Simulation summary

At the r2SCAN+U+rVV10 level, NiMn(OH)<sub>2</sub>Cl<sub>2</sub> (#156) shows a hole effective mass m<sub>h</sub>* in the (001) plane of 5.0 m_e.
At the r2SCAN level, BiHP<sub>4</sub>O<sub>12</sub> (#2) shows a hole effective mass at 12° from the c axis of 11 m_e, an effective mass of holes at an angle of 13° to [1−10] of 16 m_e and an effective hole mass along a direction tilted 16° from the normal to the b–c plane of 48 m_e.
At the r2SCAN level, strontium mercury beryllium fluoride (SrHgBe<sub>2</sub>F<sub>8</sub>) (#12) shows a b-axis hole effective mass of 7.7 m_e and an effective hole mass m<sub>h</sub> along the reciprocal axis a* of 8.6 m_e.
At the r2SCAN+rVV10 level, UHSI (#160) shows a hole effective mass m<sub>h</sub>* in the (001) plane of 4.5 m_e.
According to r2SCAN+U, strontium cobalt titanium oxide (Sr<sub>4</sub>CoTiO<sub>8</sub>) (#65) has a b-axis hole effective mass of 1.7 m_e, an effective hole mass parallel to a of 2.7 m_e and a hole effective mass along the c axis of 6.2 m_e.
At the r2SCAN level, Mg2OSe (Pmmn) shows an effective hole mass parallel to a of 0.23 m_e, a b-axis hole effective mass of 9.6 m_e and a hole effective mass along the c axis of 11 m_e.
At the r2SCAN+rVV10 level, Ba2CaPo3 (P-3m1) shows a hole effective mass m<sub>h</sub>* in the (001) plane of 0.64 m_e and a hole effective mass along the c axis of 0.42 m_e.
According to r2SCAN+rVV10, Fr3Ag3Bi2 (R-3m) has a hole effective mass m<sub>h</sub>* in the (001) plane of 0.67 m_e and a hole effective mass along the c axis of 0.83 m_e.
At the r2SCAN+U level, rubidium thallium cobalt fluoride (Rb<sub>2</sub>TlCo<sub>2</sub>F<sub>7</sub>) (#44) shows a hole effective mass along the c axis of 24 m_e and an effective hole mass parallel to a of 24 m_e.
According to r2SCAN+rVV10, C<sub>6</sub>H<sub>22</sub>Cl<sub>4</sub>N<sub>2</sub>Sn (#2) has an effective hole mass along a direction 3 degrees from the crystallographic b axis of 2.2 m_e, an effective mass of holes at an angle of 21° to [101] of 16 m_e and an effective mass of holes at an angle of 15° to [10−1] of 46 m_e.
At the r2SCAN level, calcium scandium sulfide (CaSc<sub>2</sub>S<sub>4</sub>) (#63) shows a hole effective mass along the c axis of 0.41 m_e, a b-axis hole effective mass of 1.3 m_e and an effective hole mass parallel to a of 2.4 m_e.
At the r2SCAN level, barium titanium oxide (Ba<sub>3</sub>Ti<sub>2</sub>O<sub>7</sub>) (#42) shows an effective hole mass parallel to a of 4.0 m_e, a hole effective mass along the c axis of 4.1 m_e and a b-axis hole effective mass of 9.6 m_e.
According to r2SCAN+rVV10, strontium mercury chloride (SrHgCl<sub>6</sub>) (#2) has a hole effective mass at 10° from the c axis of 0.70 m_e, an effective mass of holes at an angle of 18° to [110] of 2.7 m_e and an effective mass of holes at an angle of 20° to [1−10] of 9.6 m_e.
According to r2SCAN, K2NiF4-type K<sub>2</sub>MgF<sub>4</sub> has a hole effective mass m<sub>h</sub>* in the (001) plane of 10 m_e and a hole effective mass along the c axis of 7.2 m_e.
At the r2SCAN level, rubidium sodium gold fluoride (Rb<sub>2</sub>NaAuF<sub>6</sub>) (#87) shows a hole effective mass m<sub>h</sub>* in the (001) plane of 40 m_e and a hole effective mass along the c axis of 3.0 m_e.
At the r2SCAN level, strontium cadmium fluoride (Sr<sub>4</sub>CdF<sub>10</sub>) (#87) shows a hole effective mass m<sub>h</sub>* in the (001) plane of 17 m_e and a hole effective mass along the c axis of 3.9 m_e.